1. hafnium platinum antimonide HfPt₆Sb (space group P4/mmm, no. 123): r2SCAN states at the Fermi level 0.41 per eV per atom
2. delafossite CuFeO₂: r2SCAN shear modulus 49 GPa, Young's modulus 134 GPa
3. Sc₂PBr₂ (space group P-3m1, no. 164): r²SCAN+rVV10 absorption of a small sphere in water (400 to 700 nm) 13 μm²/μm³, absorption of a small sphere in water (700 to 1350 nm) 17 μm²/μm³
4. largely disordered Ti3Cd on amorphous ZrO2 with 4.5 O/nm² between them: r²SCAN with HSE06 band edges (remark: a learned potential made the glass; doubtful) hole barrier 4.239 eV
5. Al3W on amorphous HfSiO4: r2SCAN (remark: a learned potential made the glass) work function of the parted electrode 4.216 eV, unrelaxed work of separation 0.990 J/m²
6. VAsTe (space group Immm, no. 71): r2SCAN quadrupole coupling size (As) 70.3 MHz, highest NQR line (As) 35.2 MHz, field gradient Vzz (Te) -7.57 ×10²¹ V/m², field gradient's asymmetry (Te) 0.82
7. barium platinum telluride BaPtTe₂ (space group Cmcm, no. 63): r²SCAN+rVV10 formation energy -1.05 eV per atom
8. Lu3Mg2CrS8 (space group R-3m): r2SCAN density 4.69 g/cm³, energy above competing phases 38 meV/atom, cohesive energy 5.00 eV/atom
9. Ni-Pt-Bi compound NiPtBi₆ (space group C2/m, no. 12): r²SCAN+rVV10 electrons per atom (filled shells, Bi 6p) 3.2, band centre from the Fermi level (filled shells, Bi 6p) -3.04 eV
10. YPt2B2 (space group C2/c): r2SCAN permittivity at 633 nm (ε1) 2.6, permittivity at 633 nm (ε2) 15
11. Mg-Ga-Al compound MgGa₄Al (space group P-6m2, no. 187): r2SCAN interband ε2 (0.5 eV) 50, interband ε2 (0.75 eV) 78, interband ε2 (1 eV) 71, interband ε2 (1.25 eV) 77, interband ε2 (1.5 eV) 67, interband ε2 (2 eV) 45
12. CeTiSbO₆ (space group P312, no. 149): HSE06 computed band gap 2.49 eV
13. BaSnAs (space group P21/m): PET-MAD-S 1.6 (machine-learned potential) volume 32.9 Å³ per atom
14. MgAsTe2Br (space group C2/m): MACE-MPA-0 (machine-learned potential) formation energy -0.62 eV per atom
15. SrYO(BO3) (space group Pnma): r2SCAN rms displacement along one axis at 0 K (Sr) 0.039 Å, rms displacement along one axis at 0 K (Y) 0.036 Å, rms displacement along one axis at 0 K (B) 0.053 Å, rms displacement along one axis at 0 K (O) 0.059 Å
16. YbSiF₇ (space group P2₁, no. 4): r2SCAN energy above hull 0.0 meV/atom, cohesive energy 5.16 eV/atom, density 5.10 g/cm³, formation energy with spin-orbit coupling -3.742 eV/atom